DFT results

According to r²SCAN+rVV10, RbAlS3 [Cc] has a unit cell volume of 535.6 Å³, a number of atoms in the cell of 20 and a volume per atom of 26.78 Å³. At the MACE-MPA-0 (machine-learned potential) level, MoPt2Pd2 [C2/m] shows a volume of the unit cell (10 atoms) of 153.2 Å³ and a volume per atom of 15.32 Å³. At the r²SCAN level, Cd3Zn2SSe4 [R3m] shows a unit cell volume (hexagonal axes) of 769.1 Å³ and a number of formula units Z of 3. According to r²SCAN, Sn5Si [Imm2] has a unit cell volume (12 atoms) of 389.5 Å³. At the HSE06 level, In2At3 [I41/amd] shows a volume of the conventional unit cell of 833.0 Å³, a number of formula units Z of 4 and a volume per atom of 41.65 Å³. According to r²SCAN, ScTi2N [Cmmm] has a conventional cell volume (Z = 2) of 121.0 Å³ and a volume per atom of 15.12 Å³. According to r²SCAN, Y2Sc2Si2N [I4/mmm] has a unit-cell volume (Z = 2) of 276.6 Å³ and a volume per atom of 19.76 Å³. According to Stillinger-Weber (force field), Hg3SeTe2 [I-4m2] has a volume of the unit cell (12 atoms) of 381.3 Å³. According to PBE+D3(BJ), ScVSe2Te2 [P-6m2] has a unit-cell volume of 142.1 Å³ and a number of atoms in the cell of 6. At the r²SCAN+U+rVV10 level, Mn(NH3)2F2 [C2/m] shows a unit cell volume of 179.1 Å³, a number of formula units Z of 2 and a volume per atom of 8.140 Å³. At the r²SCAN level, Mn4FeCo2Al [P4/nmm] shows a cell volume of 204.0 Å³ and a number of formula units Z of 2. At the vdW-DF-cx level, caesium germanium bromide [R3m] shows a volume of the unit cell (hexagonal axes) of 974.4 Å³, a number of formula units Z of 3 and a volume per atom of 64.96 Å³. At the r²SCAN level, Zr2SiN4 [P21/c] shows a unit-cell volume of 310.0 Å³ and a number of formula units Z of 4. According to PBEsol, Nb2TiC3 [Immm] has a unit cell volume (12 atoms) of 128.0 Å³. At the MACE-MPA-0 (machine-learned potential) level, V7Ir [I4/mmm] shows a volume of the unit cell (Z = 2) of 215.7 Å³. According to r²SCAN, anti-ThCr2Si2-type La2BiO2 has a unit cell volume (10 atoms) of 236.9 Å³. At the r²SCAN level, Ba3GeO [Pnma] shows a unit cell volume (Z = 4) of 621.3 Å³. According to MACE-MPA-0 (machine-learned potential), strontium orthoplumbate [I4/mmm] has a conventional cell volume (14 atoms) of 234.2 Å³. At the PBE level, CsY2CAs [P4mm] shows a cell volume V (Z = 1) of 175.4 Å³. At the AM05 level, Pb4Ga4GeS12 [P-421c] shows a unit-cell volume (42 atoms) of 1006 Å³. According to r²SCAN+D4, Hg2Zn3S4Se [R3m] has a unit cell volume (hexagonal axes) of 669.5 Å³, a number of atoms in the cell of 30 and a volume per atom of 22.32 Å³. At the r²SCAN level, Hf5TaPd8 [P4/mmm] shows a unit cell volume (Z = 1) of 242.5 Å³. At the r²SCAN level, zirconium nitride fluoride [P21/c] shows a unit cell volume of 152.0 Å³, a number of formula units Z of 4 and a volume per atom of 12.67 Å³. According to r²SCAN, Bi2SbS2 [C2/m] has a cell volume V of 582.2 Å³ and a number of atoms in the cell of 20. At the r²SCAN+rVV10 level, BaRhGe [P4/nmm] shows a volume of the unit cell (Z = 2) of 169.3 Å³. According to PET-MAD-S 1.6 (machine-learned potential), Rb2TeAt6 [I4/m] has a volume of the unit cell of 893.4 Å³ and a number of formula units Z of 2. According to r²SCAN, Zr4NiZn [I422] has a unit cell volume (Z = 2) of 229.4 Å³. At the r²SCAN+rVV10 level, Mg6NiPtPd4 [I4/mmm] shows a unit cell volume of 363.8 Å³, a number of formula units Z of 2 and a volume per atom of 15.16 Å³. According to r²SCAN+rVV10, LiTlCl4 [P21/c] has a unit-cell volume (Z = 2) of 284.0 Å³. According to r²SCAN, Ca2Cu [C2/m] has a unit cell volume of 366.2 Å³ and a number of formula units Z of 4. At the r²SCAN level, Sr2SnO2Se2 [C2/m] shows a unit-cell volume (14 atoms) of 301.6 Å³ and a volume per atom of 21.54 Å³. According to PBEsol, YCuSi [P63/mmc] has a volume of the unit cell (6 atoms) of 108.1 Å³.